glassy Zr33.33O66.67, H interstitial (H_i) by HSE06 (remark: this method failed its lab check; a learned potential made the glass) -> σ of ε(+1/-1) − E_VBM over sites 0.14 eV
Al3In2RhSc3 (P-62m) by r2SCAN -> Sc 3d orbital occupancy per atom 1.8, Sc 3d-band center vs. E_F (occupied states) -1.60 eV, Rh 4d orbital occupancy per atom 8.4, Rh 4d-band center vs. E_F (occupied states) -2.70 eV, In 5s orbital occupancy per atom 1.1, In 5s-band center vs. E_F (occupied states) -6.11 eV